Computed values

crystal, space group, functional, result
rhombohedral BiSbSeTe2, "R3m, #160", r2SCAN+D3(BJ), unit cell volume (hexagonal axes) 477.5 Å³; number of formula units Z 3; volume per atom 31.84 Å³
TiOCl, Pmmn, r2SCAN, unit cell volume (Z = 2) 105.8 Å³
monoclinic MgSc3GeN5, "Cm, #8", r2SCAN, volume of the conventional unit cell 214.4 Å³; number of atoms in the cell 20
thortveitite (Sc2Si2O7), -, MACE-MPA-0 (machine-learned potential), volume of the unit cell 261.1 Å³; number of formula units Z 2
monoclinic W2N3Cl3, "Pm, #6", r2SCAN+rVV10, unit cell volume 134.1 Å³; number of atoms in the cell 8; volume per atom 16.76 Å³
tetragonal Sc2MgGeC, "P4/mmm, #123", r2SCAN, unit cell volume 84.65 Å³; number of atoms in the cell 5
triclinic Nb4N4S3O, "P1, #1", MACE-MPA-0 (machine-learned potential), unit cell volume 172.1 Å³; number of formula units Z 1
monoclinic InGa3P2Sb2, "Pm, #6", PBE, unit cell volume 212.1 Å³; number of formula units Z 1; volume per atom 26.52 Å³
rhombohedral MgSnN2, "R3m, #160", PBE, unit cell volume (hexagonal axes) 173.6 Å³; number of atoms in the cell 12
monoclinic MgZn3S2Se2, "Pm, #6", r2SCAN, conventional cell volume 175.6 Å³; number of formula units Z 1
monoclinic Cd5Zn2O7, "C2/m, #12", PBEsol, volume of the unit cell (Z = 2) 336.0 Å³; volume per atom 12.00 Å³
BiTeCl, P63mc, HSE06+D3, volume of the unit cell (6 atoms) 187.3 Å³
monoclinic Ti2V4MoWSi4, "Cm, #8", BEEF-vdW, volume of the unit cell (24 atoms) 338.0 Å³
In3AlAsSb3, Pm, LDA, unit cell volume 246.2 Å³; number of formula units Z 1
tetragonal InSn, "P4/mmm, #123", r2SCAN, unit cell volume (2 atoms) 53.96 Å³
monoclinic Rb2SnZn2Te4, "C2/m, #12", r2SCAN, cell volume V (Z = 2) 621.6 Å³
In4PAs3, P3m1, PBE, volume of the unit cell 230.7 Å³; number of formula units Z 1
tetragonal La4H11, "I4/mmm, #139", r2SCAN+rVV10, unit cell volume 346.5 Å³; number of formula units Z 2
alpha-HfF4, -, r2SCAN, cell volume V (40 atoms) 475.2 Å³
Co2VP2O9, I4cm, PBE+U, unit-cell volume (Z = 4) 751.5 Å³; volume per atom 13.42 Å³
rhombohedral AgPd6Se8, "R-3, #148", r2SCAN, volume of the unit cell (hexagonal axes) 941.4 Å³; number of formula units Z 3; volume per atom 20.92 Å³
monoclinic NiPdTi2, "Pm, #6", PBEsol, volume of the unit cell 56.42 Å³; number of atoms in the cell 4; volume per atom 14.11 Å³
TlNaI2, P4/mmm, PBEsol, volume of the unit cell (Z = 1) 134.2 Å³
tetragonal ZrMn2P2, "I4/mmm, #139", r2SCAN, volume of the unit cell (Z = 2) 136.2 Å³